{"compound": "theta-aluminum oxide", "method": "PET-OMAD-S (machine-learned potential)", "cell volume V (Z = 4) [Å³]": 188.7}
{"compound": "W₂CuNiAl₈", "space_group": "P4/mmm, tetragonal", "method": "PBEsol", "cell volume V [Å³]": 207.7, "number of atoms in the cell": 12}
{"compound": "MgCd₃Se₄", "space_group": "P4̄3m, cubic", "method": "r2SCAN+rVV10", "cell volume V (8 atoms) [Å³]": 222.2}
{"compound": "Li₃(N₃)Br₂", "space_group": "C2/m, monoclinic", "method": "r2SCAN", "unit cell volume (16 atoms) [Å³]": 285.6}